Simulation summary

According to r2SCAN, SrAgBiF$_{6}$ [P4$_{2}$nm] has a mean Bader charge (Ag) of 0.80 e, a mean Bader charge (Sr) of 1.73 e, a mean Bader charge (Bi) of 2.25 e and a mean Bader charge (F) of -0.80 e.
According to PBEsol, CaMgMo$_{2}$N$_{6}$ [P1] (-1% biaxial strain in the (010) plane) (remark: doubtful: it relaxed to a cell whose proportions differ from the given one's by over 8%) has a mean electron effective mass of 0.72 m_e.